When calcium copper oxide (CaCu3O4) in #65 is calculated with r2SCAN meta-GGA, the elastic constant (C44) is 12.8 GPa, the elastic constant (C55) is 15.9 GPa and the elastic constant (C66) is 78.2 GPa.